Computed values

| Crystal | Space group | Case | Method | Result |
|---|---|---|---|---|
| LuNa2GaS4 | #82 | - | r²SCAN | lowest optical phonon at the zone centre (negative if imaginary) 87.31 cm⁻¹ |
| VIr2Zn | #123 | -1% (001) biaxial strain | r²SCAN | lowest optical phonon at the zone centre (negative if imaginary) 85.78 cm⁻¹ |
| V2CrSi6 | #21 | - | PET-OMat-S (machine-learned potential) | lowest optical phonon at the zone centre (negative if imaginary) 178.4 cm⁻¹ |
| CaGaAsO | #186 | - | r2SCAN+D3(BJ)-ATM | lowest optical phonon at the zone centre (negative if imaginary) 59.57 cm⁻¹; mean electronic relative permittivity 6.884; long-wavelength refractive index (mean over directions) 2.624; birefringence (extraordinary less ordinary index) -0.566 |